Simulation summary

Within PET-OMat-S (machine-learned potential), Ni8PSb2 (C2/m, monoclinic) (remark: without LO-TO splitting) is found to have a highest zone-center phonon of 468 cm⁻¹.